DFT results

YCuHfS4 in Imma
functional: r2SCAN+SOC
r2SCAN gap with the coupling: 0.27 eV

TiAgRbF₆ in P312
functional: r2SCAN+SOC
r2SCAN gap with the coupling: 2.87 eV

ScCs₃S₃ in C2/m
functional: r2SCAN+SOC
r2SCAN gap with the coupling: 2.88 eV

C₁₆H₁₀Cu₃N₇S₃ in P1
functional: r2SCAN+SOC
r2SCAN gap with the coupling: 1.43 eV